1. Ca<sub>5</sub>PuS<sub>6</sub> [C2/m, no. 12]: r2SCAN meta-GGA net magnetic moment μ 0.48 μB per atom
2. W<sub>2</sub>VS<sub>5</sub>Te [P3m1, no. 156]: rVV10 net magnetic moment μ 0.09 μB per atom
3. Ti<sub>3</sub>CoS<sub>6</sub> [R3, no. 146], 50% unlike-species pairs, R3 ordering: r2SCAN meta-GGA net magnetic moment μ 0.19 μB per atom [lab value: Ti3CoS6 (phase not stated): saturation moment per atom 0.05 μB (saturation moment, per intercalated metal atom)]
4. Ba<sub>3</sub>FeTa<sub>2</sub>O<sub>9</sub> [C2/m, no. 12]: r2SCAN+U net magnetic moment μ 0.00 μB per atom
5. Cs<sub>2</sub>WO<sub>2</sub>F<sub>4</sub> [C2/c, no. 15]: r2SCAN meta-GGA net magnetic moment μ 0.00 μB per atom
6. BaHo<sub>2</sub>CuO<sub>5</sub> [Pnma, no. 62]: r2SCAN+D4 (remark: in its own antiferromagnetic order; 4f moments left out) net magnetic moment μ 0.00 μB per atom
7. Ag<sub>2</sub>CuBrCl<sub>3</sub> [R-3m, no. 166]: r2SCAN+U net magnetic moment μ 0.14 μB per atom
8. CsCeIn<sub>2</sub>I<sub>6</sub> [R3, no. 146]: r2SCAN+U net magnetic moment μ 0.10 μB per atom